Simulation summary

DFT (r2SCAN) run on alpha-MnS (Fm-3m) finished: Mn root mean square displacement (1D RMSD) at 0 K = 0.052 Å, S root mean square displacement (1D RMSD) at 0 K = 0.052 Å
r2SCAN+rVV10 run on CaZn2F6 (Pbcn) finished: rigidity modulus = 37 GPa, Young modulus = 98 GPa